With DFT-LDA, we obtain for L12-ordered CoPt3 a cell volume V (4 atoms) of 54.92 Å³ and a volume per atom of 13.73 Å³.
Calculations on YNb2Ge2 (I4/mmm) with HSE12s yield a cell volume V (10 atoms) of 193.9 Å³ and a volume per atom of 19.39 Å³.
With rev-vdW-DF2, we obtain for tetragonal Mg2Sc2Au3Zn (P-4m2) a cell volume V of 145.1 Å³ and a number of formula units Z of 1.
Calculations on hexagonal Sc2AsS (P63/mmc) with r2SCAN meta-GGA yield a cell volume V (Z = 2) of 155.3 Å³.
Calculations on Cr2O3 (R-3c) with optB86b-vdW yield a cell volume V (hexagonal axes) of 285.6 Å³ and a number of formula units Z of 6.
With HSE06 hybrid DFT, we obtain for Cu2ZnSiSeS3 (Cm) a cell volume V (16 atoms) of 304.5 Å³.
With HSEsol, we obtain for InSb-I a cell volume V of 271.4 Å³ and a number of formula units Z of 4.
Calculations on tetragonal La4CuHg3 (P4/mmm) with r2SCAN meta-GGA yield a cell volume V (Z = 1) of 225.3 Å³.
Calculations on trigonal Li3HoCl6 (P321) with r²SCAN+rVV10 yield a cell volume V of 626.1 Å³ and a number of atoms in the cell of 30.
With GGA-PBEsol, we obtain for monoclinic ScSi2 (P21/m) a cell volume V of 97.30 Å³ and a number of formula units Z of 2.
With r2SCAN meta-GGA, we obtain for orthorhombic ordered Cd0.4Hg0.6Te (Imm2) a cell volume V of 708.1 Å³ and a number of atoms in the cell of 20.
With GGA-PBEsol, we obtain for orthorhombic ThVB4 (Cmmm) a cell volume V of 256.8 Å³, a number of formula units Z of 4 and a volume per atom of 10.70 Å³.